First-principles data

## Sc2Ti2O7 (space group C2/m)
r²SCAN+D4 results
conventional cell volume (Z = 2): 285.8 Å³
volume per atom: 12.99 Å³

## HfWCu4 (space group F-43m)
hybrid DFT (HSE06) results
remark: doubtful
unit-cell volume (Z = 4): 338.5 Å³

## CsTi2S4 (space group R-3m)
DFT (PBE) results
unit-cell volume (hexagonal axes, 42 atoms): 1061 Å³

## In2Ta15V2 (space group No. 123)
DFT (r2SCAN) results
unit cell volume (Z = 1): 350.0 Å³

## AlGa4InN6 (space group No. 156)
PET-OMAD-S (machine-learned potential) results
conventional cell volume: 142.6 Å³
number of atoms in the cell: 12

## Cu4Mg3S5Se2 (space group No. 160)
MACE-MPA-0 (machine-learned potential) results
volume of the conventional unit cell (hexagonal axes, 42 atoms): 891.2 Å³
volume per atom: 21.22 Å³

## Fe5Ga4Mn (space group No. 123)
DFT (PBEsol) results
unit cell volume: 113.9 Å³
number of formula units Z: 1
volume per atom: 11.39 Å³

## IrRu (space group No. 187)
DFT (r2SCAN) results
unit cell volume: 27.86 Å³
number of atoms in the cell: 2
volume per atom: 13.93 Å³

## Ag3Cu4Pt (space group No. 8)
SevenNet-l3i5 (machine-learned potential) results
volume of the conventional unit cell: 235.9 Å³
number of atoms in the cell: 16
volume per atom: 14.75 Å³

## AgAlSe2 (space group No. 84)
PET-OMAD-S (machine-learned potential) results
cell volume V: 223.5 Å³
number of atoms in the cell: 8
volume per atom: 27.94 Å³

## HfC (space group P63/mmc)
DFT (r2SCAN) results
unit cell volume (4 atoms): 59.34 Å³

## 1T-ZrS2 (space group P-3m1)
r²SCANh results
unit cell volume (Z = 1): 71.94 Å³

## K2LiNbS4 (space group No. 2)
r²SCAN+rVV10 results
volume of the unit cell: 833.3 Å³
number of atoms in the cell: 32
volume per atom: 26.04 Å³

## α-AlCl4Cu
DFT (PBEsol) results
cell volume V: 288.1 Å³
number of formula units Z: 2
volume per atom: 24.00 Å³

## L12 LuPt3 (space group No. 221)
rVV10 results
unit cell volume: 70.28 Å³
number of atoms in the cell: 4

## BrCl2RbSr (space group No. 127)
DFT (r2SCAN) results
unit cell volume (10 atoms): 354.5 Å³

## ScZrPdAu (space group F-43m)
DFT (r2SCAN) results
unit cell volume: 304.0 Å³
number of atoms in the cell: 16

## SiSn2Ti3Zr3 (space group No. 189)
PET-OMat-S (machine-learned potential) results
unit cell volume: 180.0 Å³
number of atoms in the cell: 9

## Cl4CsH2Rb (space group No. 97)
rSCAN results
conventional cell volume: 448.6 Å³
number of formula units Z: 2

## Br2ClNa3 (space group No. 164)
PBEsol+SOC results
conventional cell volume (Z = 1): 147.9 Å³
volume per atom: 24.66 Å³

## AlCNi3 (space group No. 221)
PET-OMAD-S (machine-learned potential) results
unit-cell volume: 51.83 Å³
number of atoms in the cell: 5
volume per atom: 10.37 Å³

## C2Co3In2Ni3 (space group No. 115)
PET-OMat-S (machine-learned potential) results
cell volume: 114.3 Å³
number of atoms in the cell: 10

## MgNb2O6 (space group No. 12)
DFT (PBEsol) results
cell volume V: 221.8 Å³
number of formula units Z: 2

## CoFe2 (space group No. 164)
DFT (r2SCAN) results
unit-cell volume: 68.51 Å³
number of formula units Z: 2

## Au2SnY2 (space group No. 136)
DFT (r2SCAN) results
volume of the unit cell (20 atoms): 467.0 Å³
volume per atom: 23.35 Å³

## Al5GaP6 (space group No. 25)
GFN1-xTB (tight binding) results
unit cell volume (12 atoms): 259.0 Å³

## GeNa2Pd3Pt3Si3 (space group No. 6)
DFT (r2SCAN) results
conventional cell volume (Z = 2): 402.7 Å³

## AgO3Ta (space group No. 167)
hybrid DFT (HSE06) results
cell volume (hexagonal axes, Z = 6): 364.8 Å³

## Ag2O (space group Fm-3m)
MS-PBEl results
conventional cell volume (Z = 4): 190.6 Å³

## Ni2Sr13 (space group No. 2)
DFT (r2SCAN) results
volume of the conventional unit cell: 731.7 Å³
number of atoms in the cell: 15
volume per atom: 48.78 Å³

## Au3Cs3Sb2 (space group No. 166)
DFT (r2SCAN) results
unit-cell volume (hexagonal axes, 24 atoms): 903.8 Å³
volume per atom: 37.66 Å³

## SSeSn4Te2 (space group No. 123)
DFT (r2SCAN) results
unit-cell volume (8 atoms): 234.6 Å³